Computed values

## trigonal Ge$_{2}$Sb$_{2}$Te$_{5}$(0001)/tetragonal LaOF(101)
r2SCAN+rVV10 with HSE06 band edges results
valence band lineup (film measured from the substrate): 2.31 eV
conduction band lineup (film measured from the substrate): -3.75 eV